formula, space group, functional, bulk modulus B0 [GPa]
Ba₂RuH₆, Fm3̄m, r2SCAN, 44
Sc₄Zn₃Ge, R3̄m, r2SCAN, 84